Li7Sn [P-1] by PBEsol => bulk modulus B_0 20 GPa
Ta2NbAsP2 [Cc] by PET-MAD-S 1.6 (machine-learned potential) => bulk modulus B_0 169 GPa
MnScInTe3 [Cmcm] by r2SCAN+rVV10 => bulk modulus B_0 29 GPa
Mg2FePd9 [P4/mmm] by r2SCAN => bulk modulus B_0 154 GPa
Ti5Ta [P-62m] by EAM (force field) (remark: doubtful: the cell is unstable against strain in DFT) => bulk modulus B_0 110 GPa
LiSiNO [R3m] by PET-OMat-S (machine-learned potential) => bulk modulus B_0 120 GPa
ZnGe2O5 [C2/c] by rigid-ion Morse (force field) => bulk modulus B_0 170 GPa
Ca3Ga3N5 [P-1] by LDA => bulk modulus B_0 115 GPa